Crystal; Space group; Functional; Result
cubic CsCdCl3; Pm-3m; PBEsol; "unit cell volume 141.3 Å³; number of formula units Z 1; volume per atom 28.26 Å³"
Pd5PtSn2; I4/mmm; optB88-vdW; unit-cell volume (16 atoms) 263.9 Å³